With DFT (r2SCAN), we obtain for hexagonal Li4Ba3N [P63/m, #176] a cell volume V (16 atoms) of 567.7 Å³.

With DFT-PBE, we obtain for fluorite-type CoSi2 [Fm-3m, #225] a cell volume (Z = 4) of 155.0 Å³ and a volume per atom of 12.92 Å³.

Calculations on orthorhombic TaWO4 [Cmmm, #65] with DFT-PBE yield a volume of the unit cell of 137.4 Å³ and a number of formula units Z of 2.

Calculations on ScTiZn [P4/nmm] with PET-OMAD-S (machine-learned potential) yield a volume of the unit cell of 106.6 Å³ and a number of atoms in the cell of 6.

Calculations on NaHg2GaS4 [I-42m] with DFT (r2SCAN) yield a volume of the conventional unit cell (16 atoms) of 392.0 Å³.

With DFT-PBEsol, we obtain for rhombohedral Al3IrO [R-3c, #167] a cell volume V (hexagonal axes) of 384.0 Å³, a number of formula units Z of 6 and a volume per atom of 12.80 Å³.

Calculations on rhombohedral Ba4TlCdSn2 [R-3m, #166] with DFT (LDA) yield a volume of the unit cell (hexagonal axes) of 838.0 Å³ and a number of atoms in the cell of 24.

Calculations on orthorhombic BeCd2S2Se [Imm2, #44] with PBEsol+D3(BJ) yield a cell volume V of 254.5 Å³ and a number of formula units Z of 2.

With hybrid DFT (HSE06), we obtain for MnZnF4 [P-1] (remark: not the ground state) a cell volume of 295.5 Å³ and a number of atoms in the cell of 24.

With MACE-MPA-0 (machine-learned potential), we obtain for Ti2MnFePt2Al2 [P-4m2] a cell volume (8 atoms) of 110.6 Å³.

With DFT (r2SCAN), we obtain for Ti3Cu2 [I4/mmm] a volume of the conventional unit cell (10 atoms) of 147.4 Å³.

With PBEsol+D3(BJ), we obtain for rhombohedral MgZnO2 [R3m, #160] a volume of the unit cell (hexagonal axes) of 139.4 Å³ and a number of formula units Z of 3.

With DFT-PBEsol, we obtain for monoclinic NbTa2W3 [P2/m, #10] a unit cell volume of 98.81 Å³, a number of formula units Z of 1 and a volume per atom of 16.47 Å³.

Calculations on orthorhombic SrV2O5 [Pmmn, #59] with DFT (r2SCAN) yield a unit cell volume of 212.6 Å³, a number of atoms in the cell of 16 and a volume per atom of 13.29 Å³.

With DFT-PBEsol, we obtain for PtNiSi2 [P4mm] a unit cell volume of 51.54 Å³, a number of formula units Z of 1 and a volume per atom of 12.88 Å³.

With MACE-MPA-0 (machine-learned potential), we obtain for triclinic CaGe2O5 (remark: doubtful) a cell volume V of 190.3 Å³, a number of formula units Z of 2 and a volume per atom of 11.89 Å³.